Computed values

| formula | space group | system | functional | remark | result |
|---|---|---|---|---|---|
| hexagonal beta-CuCNS | - | Be on the Cu site (Be$_\text{Cu}$), substituted fraction x = 1/8 | r²SCAN | doubtful: the moment doesn't fit the electron count, so bands are partly filled on this k-mesh | net spin moment of the cell 0.628 μB; largest spin moment on one atom 0.062 μB |
| Pt$_2$La$_3$Si$_3$ | Cmcm | - | r²SCAN | - | interband ε2 (0.5 eV) 44; interband ε2 (0.75 eV) 37; interband ε2 (1 eV) 28; interband ε2 (1.25 eV) 22; interband ε2 (1.5 eV) 18; interband ε2 (2 eV) 14 |
| (111)-oriented spinel Si$_3$N$_4$ surface | - | terminated by half a layer of Si, with Si and 4 N beneath | r²SCAN | - | tensile surface stress averaged over directions -3.9 N/m |
| YIrAl4Si2 | P4/mmm | - | HISS+SOC | - | calculated band gap 0.00 eV |
| Bi$_2$YCs$_3$S$_6$ | C2/m | - | r2SCAN+SOC | - | valence spin splitting 0.00 meV; valence spin splitting coefficient α 0.00 eV Å; conduction spin splitting 0.00 meV; conduction spin splitting coefficient α 0.00 eV Å |
| a-AlSiSrO$_x$ (Al:Si:Sr = 67:25:8) | - | - | r2SCAN+rVV10 | a learned potential made the glass | density 3.040 g/cm³; Young's modulus 110.701 GPa; mean coordination of the cations 4.571; mean bond length 1.874 Å; formation energy -3.151 eV/atom |
| Cs$_5$F$_4$Br | C2/m | - | HSE | without LO-TO splitting | top optical phonon 193 cm-1 |
| MoFeP | Pnma | - | r²SCAN | - | volume 11.9 Å³/atom |
| C$_{14}$H$_{15}$NO$_6$ | P$\bar{1}$ | - | HSE | - | calculated band gap 3.43 eV |
| Cs$_2$SeCl$_4$Br$_2$ | I4/mmm | - | GGA-PBEsol | - | lowest optical phonon at the zone centre (negative if imaginary) 38.85 cm⁻¹; mean electronic relative permittivity 3.818; long-wavelength refractive index (mean over directions) 1.954; birefringence (extraordinary less ordinary index) 0.111 |
| a-In–Si–Te (11 at.% In, 21 at.% Si and 68 at.% Te) | - | - | r2SCAN+rVV10 | a learned potential made the glass | density 4.87 g/cm³ |
| K2CuBr3 | Pnma | - | r2SCAN+rVV10 | - | rms displacement at 298 K (Br, a) 0.142 Å; rms displacement at 298 K (Br, b) 0.151 Å; rms displacement at 298 K (Br, c) 0.144 Å |
| luzonite Ga3AlAs4 | P-43m | holes | PBEsol on HSE06 bands+SOC | - | drift mobility at 300 K 340 cm²/(V s); weighted mobility at 300 K 190 cm²/(V s); diffusion coefficient at 300 K 8.8 cm²/s; momentum relaxation time at 300 K 87 fs; acoustic branches share of resistance to nearest 5 percent 20; conductivity mass at 300 K 0.44 m_e |
| CaBa$_5$ | Cmmm | - | r²SCAN | - | site moments (Ca) -0.08 μB |
| ordered BaMg$_2$In$_{1.5}$Al$_{0.5}$ | P$\bar{4}$m2 | - | r²SCAN | - | density 4.21 g/cm³ |
| FePt | Pmma | - | r²SCAN | - | states at the Fermi level per eV per atom of its element (Fe 3d) 0.66; states at the Fermi level per eV per atom of its element (Pt 5d) 0.17 |